Calculated properties

r²SCAN+rVV10 gives monoclinic hafnium tantalum telluride HfTaTe4 (No. 12) an interband part of Im ε(ω) at a photon energy of 0.5 eV of 16, an interband part of Im ε(ω) at a photon energy of 0.75 eV of 18, an interband part of Im ε(ω) at a photon energy of 1 eV of 16, an interband part of Im ε(ω) at a photon energy of 1.25 eV of 14, an interband part of Im ε(ω) at a photon energy of 1.5 eV of 8.6 and an interband part of Im ε(ω) at a photon energy of 2 eV of 6.1. r²SCAN gives the (110) face of tetragonal VRuCoGa intermetallic (No. 99) (6.3 Å slab) (remark: doubtful) a work function φ of 4.79 eV. r²SCAN and r²SCAN+rVV10 predicts that hexagonal sodium barium phosphide NaBaP (No. 189) has a high-frequency dielectric constant ε_∞ of 7.31, an ionic part of the relative permittivity of 10.2, a refractive index of 2.70, an optical anisotropy Δn of 0.023, a R (below E_g) of 0.212 and an α_e of 13.6 Å³ per formula unit. r²SCAN gives the (100) face of cubic Ru1 Se1 Te1 (No. 198) a surface ionization potential of 5.09 eV. HSE06 predicts that a (100)-oriented film of Ni2AgSn intermetallic (thickness ≈ 9 Å, indexed as {0001} in the underlying hexagonal cell) has a calculated energy band gap of 0.00 eV. r²SCAN with HSE06 band edges predicts that the V_N defect in orthorhombic gallium aluminum nitride GaAlN2 (No. 26) (crystallographic site 2b, atomic coordinates (0.5, 0.34, 0.87)) (remark: further charges may be stable) has a zero-phonon transition energy for electron capture by the q = +2 defect of 3.69 eV, a Franck–Condon shift for electron capture at charge +2 of 1.01 eV, a ⟨ħω⟩ (e⁻ capture, initial q = +2) of 46 meV, a lower limit of the Huang-Rhys parameter for electron capture at q = +2 of 22.0, a classical barrier for nonradiative electron capture in the +2 charge state of 1.78 eV and a photoluminescence peak energy for radiative recombination of a conduction-band electron with the defect in charge state +2 of 2.68 eV. r²SCAN+rVV10 predicts that monoclinic Br2 I4 Nb1 Tl2 (No. 12) has an energy separation to the next valence band of the same spin of 0.92 eV. r²SCAN predicts that monoclinic strontium palladium antimonide SrPd3Sb2 (No. 12) has a DOS at the Fermi level (SOC included) of 0.46 per eV per atom. r²SCAN predicts that orthorhombic gallium tantalum vanadium selenide GaTa2V2Se8 (No. 44) has a B/G of 1.55, a longitudinal wave speed c_L of 4.06 km/s, a shear sound velocity of 2.39 km/s, a Debye sound velocity v_D of 2.65 km/s, a characteristic Debye temperature Θ of 282 K and a theoretical minimum κ_L of 0.63 W/m-K. HSE06 gives a S_O-Al_Hf pair in monoclinic hafnium(IV) oxide (No. 14) (remark: a level of Al_Hf–S_O may be missing) a M_tot (q = +3) of 0 Bohr magnetons and a M_tot (q = -1) of 0 Bohr magnetons. r²SCAN+rVV10 gives cubic rubidium silver bromide RbAg7Br12 (No. 204) a saturation magnetisation μ_0M_s of 0.025 T and a spin polarization of the density of states at the Fermi level of 0.0 %. r²SCAN predicts that trigonal barium palladium vanadium oxide BaPdV2O8 (No. 147) has a band gap pressure coefficient of 19.7 meV/GPa, a calculated band gap volume deformation potential of -0.86 eV, a calculated V(∂E_g^dir/∂V) of -0.80 eV and a B of 43.5 GPa. PBEsol predicts that hexagonal NbCu2Al intermetallic (No. 194) has an elastic modulus C33 of 302.2 GPa, an elastic modulus C44 of 79.81 GPa, a Voigt-Reuss-Hill Poisson ratio ν_VRH of 0.296, a polycrystalline longitudinal sound velocity of 6.072 km/s, a v_t (polycrystal) of 3.266 km/s and a Debye temperature from elastic constants of 450.3 K. r²SCAN+rVV10 predicts that rhombohedral potassium sodium yttrium chloride KNa2YCl6 (No. 146) has a ΔE_hull of 27 meV per atom, a cohesive energy (E_coh) of 3.94 eV atom⁻¹ and a ρ_calc of 2.34 g/cm3. r²SCAN predicts that trigonal Hf4 S1 Te1 (No. 164) (spin polarisation off) has a ρ_calc of 11.38 g/cm3, a cohesive energy (E_coh) of 5.96 eV atom⁻¹ and a DOS at the Fermi level of 0.332 per eV per atom. r²SCAN gives triclinic Ba1 N4 O4 Si4 Sr1 (No. 1) an elastic stiffness constant C44 of 27.0 GPa, an elastic stiffness constant C55 of 34.9 GPa, an elastic stiffness constant C66 of 82.7 GPa, an elastic stiffness constant C14 of 25.1 GPa, an elastic stiffness constant C15 of 24.9 GPa and an elastic stiffness constant C16 of -10.7 GPa. r²SCAN predicts that monoclinic lanthanum yttrium molybdenum nitride LaYMo2N6 (No. 7) has a ρ_calc of 6.59 g/cm3, a formation energy with respect to competing phases of 48 meV per atom and a cohesive energy (E_coh) of 5.86 eV atom⁻¹. r²SCAN+rVV10 predicts that GeSeBr (C2/m) has a DOS-weighted average of E − E_VBM over occupied Br 4p states of -2.44 eV. r²SCAN gives rhombohedral Sr3Pt8Au intermetallic (No. 160) a mean net atomic charge of Sr from Bader analysis of 1.40 e, a mean net atomic charge of Pt from Bader analysis of -0.50 e and a mean net atomic charge of Au from Bader analysis of -0.19 e. r²SCAN predicts that orthorhombic Ca2Pt3Ga5 intermetallic (No. 72) has an EFG V_zz (Ca) of 1.37 ×10²¹ V/m², a (V_xx − V_yy)/V_zz at the Ca site of 0.32, a size of the Ca NMR quadrupolar coupling C_Q of 1.35 MHz and a highest Ca NQR frequency of 0.287 MHz. r²SCAN gives TiOsCoGa (F-43m) (on the lattice of TiFeCoGa) a net magnetic moment μ of 0.00 μB/atom. r²SCAN+rVV10 gives SrMoO4 (101) on a TcP3 (100) substrate an interfacial work of separation of 0.35 J/m^2, a smallest cross-interface atomic separation of 3.09 Å and an interfacial dipole shift of -0.74 eV. r²SCAN predicts that cubic rubidium neptunium zirconium oxide Rb2NpZrO6 (No. 225) has an effective mass of electrons of 3.30 m₀. r²SCAN gives SrAu2ZnSi (I-4m2) a DOS at the Fermi level (SOC included) of 0.35 per eV per atom. r²SCAN+rVV10 predicts that the Li_Mn defect (next to 4 Co and 4 Mn) in cubic Mn2CoAl intermetallic (No. 216) (1 in every 16 substituted) (remark: doubtful) has a ΔE_sub of 0.48 eV. PBEsol gives tetragonal Cr2 Fe2 Ga1 In1 Ru2 (No. 115) ((1,1) superlattice) a ρ_calc of 9.674 g/cm3, an average nearest-neighbour interatomic distance of 2.536 Å, an a of 4.160 Å, a c of 5.975 Å, a mean interatomic distance between gallium and its 8 nearest neighbouring atoms of 2.512 Å and a mean interatomic distance between indium and its 8 nearest neighbouring atoms of 2.611 Å. HSE06+D3 predicts that rhombohedral strontium bismuth oxide SrBi2O4 (No. 166) has a calculated energy band gap of 3.17 eV. r²SCAN predicts that monoclinic copper platinum selenide CuPtSe4 (No. 10) has an EFG V_zz (Cu) of 2.49 ×10²¹ V/m², a (V_xx − V_yy)/V_zz at the Cu site of 0.24, a size of the Cu NMR quadrupolar coupling C_Q of 13.3 MHz and a highest Cu NQR frequency of 6.70 MHz. HSE06 predicts that rhombohedral Ba1 O6 Se2 Sr1 (No. 148) has a calculated minimum direct band gap of 5.95 eV and a calculated band-gap energy (incl. SOC) of 5.65 eV. r²SCAN gives the (331) face of K2PtCl6-type potassium hexahydridosilicate a surface energy per unit area of 0.23 J/m^2. r²SCAN gives tetragonal TiCo2Sn intermetallic (No. 123) (+1% biaxial strain parallel to (001), zero out-of-plane strain) a lowest zone-center optical phonon frequency (negative if imaginary) of 128.9 cm^-1. r²SCAN+U+rVV10 gives monoclinic lithium titanium iodide LiTiI4 (No. 10) a m*_e (∥ layers) of 6.9 m₀, a m_e* (DOS) of 6.0 m₀, a conduction-band effective DOS at room temperature of 3.7e+20 cm⁻³, an energy difference from the first conduction band to the next with the same spin of 0.00 eV, a ΔE from CBM to opposite-spin CBM of 0.64 eV and a hole effective mass m_h* of 2.3 m₀.